Formula; Space group; Functional; Relative increase in electrical resistivity with temperature at 300 K [% per K]; Electrical resistivity at 77 K [μΩ cm]; Lowest 8 nm nanowire resistivity among the three axes at 300 K [μΩ cm]; 300 K current-weighted mean free path of conduction electrons [nm]; Drude relaxation time at 300 K [fs]; Electronic thermal conductivity κ_e at 300 K estimated using the Wiedemann-Franz law [W/m-K]
intermetallic LuNiAl; P-62m; r²SCAN; 0.36; 4.7; 19; 4.7; 9.1; 27